crystal	space group	theory	remark	unit cell volume [Å³]	number of formula units Z	volume per atom [Å³]
CoMoSi4	Cmmm	DFT-r2SCAN	doubtful	154.0	2	12.83